PBEsol predicts that Mn$_4$HgGaC$_2$ (P-6m2) (remark: another spin order may be lower) has a net magnetic moment of 7.76 μB per formula unit. r2SCAN+rVV10 predicts that 1T'-molybdenum ditelluride has a magnetic moment of 0.00 μB/formula unit. r2SCAN predicts that FePO$_4$ (iron phosphate) (Pnma) has a total magnetic moment of 0.00 μB/formula unit. r2SCAN+rVV10 gives Rb$_2$PbRhCl$_8$ (P-1) a net magnetic moment of 0.00 μB per formula unit. r2SCAN predicts that HfTiN$_2$ (R-3m) has a total spin moment of 0.00 μB per formula unit. HSE06 predicts that LiFeF6 (R-3) (remark: other calculations of this phase find no net moment) has a total magnetic moment of 3.00 μB/formula unit. r2SCAN predicts that AgMo6S8 (R-3) has a total magnetic moment of 0.00 μB/formula unit. PBEsol gives B2 CoFe (Pm-3m) a magnetic moment of 4.47 μB per formula unit.